DFT results

| formula | space group | functional | result |
|---|---|---|---|
| Pt8Zr | I4/mmm | GFN1-xTB (tight binding) | volume of the unit cell (18 atoms) 324.0 Å³; volume per atom 18.00 Å³ |
| Pd2NiTe2 | Ibam, #72 | r²SCAN | volume of the unit cell (20 atoms) 373.4 Å³ |
| Sn2SSe | Pmc21 | r2SCAN+rVV10 | volume of the unit cell 208.8 Å³; number of formula units Z 2 |
| SrCu2Si | P63/mmc | r²SCAN | volume of the unit cell (Z = 2) 156.2 Å³ |
| IrRh6Li7B4 | Cmmm, #65 | r²SCAN | volume of the unit cell 445.0 Å³; number of formula units Z 2 |
| ScY7O12 | Pm, #6 | HSE | volume of the unit cell 251.7 Å³; number of atoms in the cell 20; volume per atom 12.59 Å³ |
| GaCo2B | Cmcm, #63 | r²SCAN | volume of the unit cell (Z = 4) 162.1 Å³; volume per atom 10.13 Å³ |
| AlB2-type VB2 | P6/mmm | optB86b-vdW | volume of the unit cell 23.44 Å³; number of atoms in the cell 3 |